Calculated properties

Calculations on K2Cu2NpSe4 (C2/m, monoclinic) with r2SCAN+rVV10 yield a nearest neighbours (Cu–Se) of 2.44 Å, a nearest neighbours (Np–Se) of 2.82 Å and a nearest neighbours (K–Se) of 3.27 Å.

With r2SCAN, we obtain for Sr8Rh3RuO16 (I-4, tetragonal) a bulk over shear modulus of 2.28, a longitudinal sound speed of 6.07 km/s, a transverse sound speed of 3.19 km/s, a mean sound speed of 3.57 km/s, a Debye temperature of 444 K and a minimum lattice thermal conductivity of 1.2 W/(m K).